Simulation summary

r²SCAN+rVV10 gives holmium cobalt antimonide (Ho$_{5}$CoSb$_{2}$) (#62) (remark: 4f moments left out; the magnetic order is undecided) a total magnetic moment of 0.20 μB per formula unit.
r²SCAN+rVV10 gives CuLaPbS$_3$ (Pnma) a total magnetic moment of 0.00 μB per formula unit.
DFT (LDA) gives AlCoIrTi (F$\bar{4}$3m) (remark: doubtful: the smearing may have much effect on the result; other calculations of this phase find no net moment) a total magnetic moment of 0.66 μB per formula unit.
DFT (r2SCAN) gives Tl$_2$Au$_7$Cu$_{23}$ (I4/mmm) a total magnetic moment of 0.00 μB per formula unit.
r²SCAN+rVV10 predicts that CuMgNi<sub>3</sub>O<sub>5</sub> (C2/m, No. 12) has a total magnetic moment of 0.00 μB per formula unit.
hybrid DFT (HSE06) gives Ca2CoMoO6 (I4/m) (remark: another spin order may be lower) a total magnetic moment of 3.0 μB per formula unit.
DFT (r2SCAN) predicts that AlPt (P6$_3$/mmc) has a total magnetic moment of 0.00 μB per formula unit.
r²SCAN+U predicts that VCrLiO$_4$ (Imma) (remark: the magnetic order is undecided) has a total magnetic moment of 0.00 μB per formula unit.
DFT (r2SCAN) predicts that Ga$_3$BeIr$_4$ (P4/mmm) has a total magnetic moment of 0.00 μB per formula unit.
DFT (r2SCAN) predicts that In$_2$Sr$_8$Si (Immm) has a total magnetic moment of 1.83 μB per formula unit.
hybrid DFT (HSE06) predicts that GaAg$_2$Ce (Fm$\bar{3}$m) (remark: another spin order may be lower) has a total magnetic moment of 1.07 μB per formula unit.
PW91 gives cubic barium ruthenate a total magnetic moment of 2.02 μB per formula unit.
DFT (r2SCAN) predicts that Ga$_2$Ra$_3$O$_5$F$_2$ (I4/mmm) has a total magnetic moment of 0.00 μB per formula unit.
DFT (r2SCAN) predicts that kesterite-type copper magnesium tin selenide has a total magnetic moment of 0.00 μB per formula unit.
r²SCAN+rVV10 gives CdSrTl$_2$F$_6$ (Pmma) a total magnetic moment of 0.00 μB per formula unit.
r²SCANh gives WSnTiO$_6$ (Pna2$_1$) a total magnetic moment of 0.00 μB per formula unit.
r²SCAN+D4 predicts that GeSb$_4$Se$_4$ (P$\bar{3}$m1) has a total magnetic moment of 0.00 μB per formula unit.
DFT (r2SCAN) predicts that Ni$_5$As$_5$Te$_3$ (C2/m) has a total magnetic moment of 0.00 μB per formula unit.
r²SCAN+U gives VNbO$_5$ (P4/n) a total magnetic moment of 0.00 μB per formula unit.
rev-vdW-DF2 gives Na$_2$K$_4$O (I4/mmm) a total magnetic moment of 0.00 μB per formula unit.
DFT (r2SCAN) gives AlBS$_3$ (P6$_3$) a total magnetic moment of 0.00 μB per formula unit.
DFT (r2SCAN) predicts that CrFeCs$_2$S$_4$ (Imm2) (remark: the magnetic order is undecided) has a total magnetic moment of 0.00 μB per formula unit.
r²SCAN+rVV10 gives Hf$_5$O$_2$S$_8$ (C2/m) a total magnetic moment of 0.00 μB per formula unit.
DFT (r2SCAN) gives LiMgGa (Pnma) a total magnetic moment of 0.00 μB per formula unit.
hybrid DFT (HSE06) predicts that V$_2$WC$_3$ (Amm2) (remark: another spin order may be lower) has a total magnetic moment of 1.76 μB per formula unit.
r²SCAN+D4 gives Li2Pt(OH)6 (P-3) a total magnetic moment of 0.00 μB per formula unit.
r²SCAN+rVV10 predicts that InHgBa$_3$ (Pmc2$_1$) (remark: the magnetic order is undecided) has a total magnetic moment of 0.09 μB per formula unit.
r²SCAN+rVV10 predicts that Na$_2$GeP$_2$S$_6$ (P312) has a total magnetic moment of 0.00 μB per formula unit.
DFT-PBEsol gives Hf5VAg4 (Cmmm) a total magnetic moment of 0.45 μB per formula unit.
DFT (r2SCAN) gives Zn$_2$Na$_2$Si$_2$O$_7$ (C2) a total magnetic moment of 0.00 μB per formula unit.
r²SCAN+U gives Ni$_3$Ba$_2$Te$_2$O$_{12}$ (R3) a total magnetic moment of 0.00 μB per formula unit.
r²SCAN+D4 gives La$_5$Ge$_2$As$_2$ (P$\bar{3}$m1) (remark: the magnetic order is undecided) a total magnetic moment of 0.88 μB per formula unit.